Simulation summary

## K$_2$LiAlP$_2$ (Ibam), n-type carriers
HSE06 + SOC results
S at carrier concentration 1e+18 cm⁻³ and T = 300 K: -475 uV/K
S at carrier concentration 1e+19 cm⁻³ and T = 300 K: -281 uV/K
S at carrier concentration 1e+20 cm⁻³ and T = 300 K: -116 uV/K
S at carrier concentration 1e+21 cm⁻³ and T = 300 K: -57 uV/K

## rock-salt KBr (Fm-3m), electrons
HSE06 + SOC results
S at carrier concentration 1e+18 cm⁻³ and T = 300 K: -368 uV/K
S at carrier concentration 1e+19 cm⁻³ and T = 300 K: -181 uV/K
S at carrier concentration 1e+20 cm⁻³ and T = 300 K: -53 uV/K

## InGeS$_3$ (C2/m), n-type carriers
r2SCAN + SOC results
remark: The undoped crystal's own electrons and holes change the coefficient by 10 μV/K or more up to 10¹⁸ per cm³ at 900 K, and the second set's often at heavier doping and lower temperature too. Those values hang on the gap, and on giving electrons and holes the same relaxation time. r2SCAN usually makes a gap too narrow. HSE06 gives these bands a gap of 1.41 eV
S at carrier concentration 1e+18 cm⁻³ and T = 300 K: -450 uV/K
S at carrier concentration 1e+19 cm⁻³ and T = 300 K: -258 uV/K
S at carrier concentration 1e+20 cm⁻³ and T = 300 K: -109 uV/K
S at carrier concentration 1e+21 cm⁻³ and T = 300 K: -19 uV/K

## CaHf(BO$_3$)$_2$ (R-3), n-type carriers
HSE06 + SOC results
S at carrier concentration 1e+18 cm⁻³ and T = 300 K: -649 uV/K
S at carrier concentration 1e+19 cm⁻³ and T = 300 K: -451 uV/K
S at carrier concentration 1e+20 cm⁻³ and T = 300 K: -257 uV/K
S at carrier concentration 1e+21 cm⁻³ and T = 300 K: -96 uV/K

## EuGe2-type CaSi$_2$ (P-3m1), n-type carriers
r2SCAN + SOC results
remark: The undoped crystal's own electrons and holes change the coefficient by 10 μV/K or more up to 10²¹ per cm³ at 300 K, up to 10²¹ at 600 K and up to 10²¹ at 900 K, and the second set's often at heavier doping and lower temperature too. Those values hang on the overlap, and on giving electrons and holes the same relaxation time. r2SCAN can close a real gap
S at carrier concentration 1e+18 cm⁻³ and T = 300 K: -11 uV/K
S at carrier concentration 1e+19 cm⁻³ and T = 300 K: -11 uV/K
S at carrier concentration 1e+20 cm⁻³ and T = 300 K: -11 uV/K
S at carrier concentration 1e+21 cm⁻³ and T = 300 K: -12 uV/K

## CaSc$_2$O$_4$ (Pnma), n-type carriers
r2SCAN + SOC results
S at carrier concentration 1e+18 cm⁻³ and T = 300 K: -510 uV/K
S at carrier concentration 1e+19 cm⁻³ and T = 300 K: -314 uV/K
S at carrier concentration 1e+20 cm⁻³ and T = 300 K: -139 uV/K
S at carrier concentration 1e+21 cm⁻³ and T = 300 K: -36 uV/K

## löllingite-type RuAs$_2$, valence-band holes
r2SCAN + SOC results
remark: The undoped crystal's own electrons and holes change the coefficient by 10 μV/K or more up to 10¹⁸ per cm³ at 600 K and up to 10²⁰ at 900 K, and the second set's often at heavier doping and lower temperature too. Those values hang on the gap, and on giving electrons and holes the same relaxation time. r2SCAN usually makes a gap too narrow. HSE06 gives these bands a gap of 0.97 eV
S at carrier concentration 1e+18 cm⁻³ and T = 300 K: 552 uV/K
S at carrier concentration 1e+19 cm⁻³ and T = 300 K: 359 uV/K
S at carrier concentration 1e+20 cm⁻³ and T = 300 K: 199 uV/K
S at carrier concentration 1e+21 cm⁻³ and T = 300 K: 101 uV/K

## Mg$_3$PN (P4/mbm), n-type carriers
r2SCAN + SOC results
S at carrier concentration 1e+18 cm⁻³ and T = 300 K: -426 uV/K
S at carrier concentration 1e+19 cm⁻³ and T = 300 K: -236 uV/K
S at carrier concentration 1e+20 cm⁻³ and T = 300 K: -86 uV/K
S at carrier concentration 1e+21 cm⁻³ and T = 300 K: -32 uV/K

## BaAg2SiSe4 (I222), holes
r2SCAN + SOC results
remark: The undoped crystal's own electrons and holes change the coefficient by 10 μV/K or more up to 10¹⁸ per cm³ at 900 K, and the second set's often at heavier doping and lower temperature too. Those values hang on the gap, and on giving electrons and holes the same relaxation time. r2SCAN usually makes a gap too narrow. HSE06 gives these bands a gap of 1.23 eV
S at carrier concentration 1e+18 cm⁻³ and T = 300 K: 369 uV/K
S at carrier concentration 1e+19 cm⁻³ and T = 300 K: 182 uV/K
S at carrier concentration 1e+20 cm⁻³ and T = 300 K: 54 uV/K

## KAlP$_4$O$_{12}$ (C2/m), n-type carriers
r2SCAN + SOC results
S at carrier concentration 1e+18 cm⁻³ and T = 300 K: -417 uV/K
S at carrier concentration 1e+19 cm⁻³ and T = 300 K: -225 uV/K
S at carrier concentration 1e+20 cm⁻³ and T = 300 K: -75 uV/K

## LiMg2Ga (Fm-3m), holes
r2SCAN + SOC results
remark: The undoped crystal's own electrons and holes change the coefficient by 10 μV/K or more up to 10²¹ per cm³ at 300 K, up to 10²¹ at 600 K and up to 10²¹ at 900 K, and the second set's often at heavier doping and lower temperature too. Those values, of which some even have their sign reversed, hang on the overlap, and on giving electrons and holes the same relaxation time. r2SCAN can close a real gap. HSE06 gives these bands no gap
S at carrier concentration 1e+18 cm⁻³ and T = 300 K: -1 uV/K
S at carrier concentration 1e+19 cm⁻³ and T = 300 K: -1 uV/K
S at carrier concentration 1e+20 cm⁻³ and T = 300 K: -1 uV/K
S at carrier concentration 1e+21 cm⁻³ and T = 300 K: 3 uV/K